Calculated properties

r2SCAN+rVV10 run on Mo1 Pt3 S8 (C2/m, no. 12) finished: average of the 3 shortest interatomic distances from the S site = 2.401 Å